DFT results

We ran r²SCAN+rVV10 on Pt3Bi2Te2 (space group No. 166) and found that its volume is 24.4 Å³ per atom.
When NaMnTe2 (space group No. 7) is calculated with r2SCAN meta-GGA, the density is 4.48 g/cm³, the energy above competing phases is 160 meV/atom, the cohesive energy is 2.80 eV/atom and the states at Fermi level is 0.18 per eV per atom. Experiment gives NaMnTe2 (P3m1) a density of 4.068 g/cm³ (single crystal, X-ray density, single-crystal X-ray diffraction).
We ran r²SCAN+D4 on Li3ICl6 (space group No. 2) and found that its lowest optical vibration is 41 cm⁻¹, its highest vibration at Γ, with the longitudinal shift is 402 cm⁻¹, its total width of the hyperbolic ranges is 273 cm⁻¹ and its lowest polar vibration is 41 cm⁻¹.
When zinc-blende boron nitride is calculated with HSE06 hybrid DFT, the theoretical band gap is 5.80 eV. In the lab, BN (F-43m) shows a band gap of 6.36 eV (cubic).
We ran r2SCAN meta-GGA on Ba6AuInN2 (space group P-6m2) and found that its density is 5.63 g/cm³, its energy above competing phases is 34 meV/atom, its cohesive energy is 3.36 eV/atom and its states at Fermi level is 0.65 per eV per atom.
We ran r2SCAN meta-GGA on CoZnAl2 (space group No. 123) and found that its density is 5.70 g/cm³, its energy above competing phases is 94 meV/atom, its cohesive energy is 3.58 eV/atom and its states at Fermi level is 0.23 per eV per atom.
When AlSbOF4 (space group Cc) is calculated with r2SCAN meta-GGA, the magnetic moment is 0.00 μB per atom.
When AlB2-type YB2 (space group P6/mmm) is calculated with DFT-LDA, the density of states within about 0.2 eV of the Fermi level is 0.332 states/eV per atom and the mean Fermi velocity is 5.946 10⁵ m/s.